Simulation summary

According to an optimally tuned hybrid (PBE-based, with a spin-orbit correction), monoclinic F7 In1 Sr2 [P2<sub>1</sub>/c] has an excess of the minimum direct energy gap over E<sub>g</sub> as predicted by the optimally tuned hybrid of 0.01 eV. At the an optimally tuned hybrid (PBE-based, with a spin-orbit correction) level, monoclinic Ba1 H1 P1 Sr1 [P2<sub>1</sub>/c] shows an excess of the minimum direct energy gap over E<sub>g</sub> as predicted by the optimally tuned hybrid of 0.29 eV.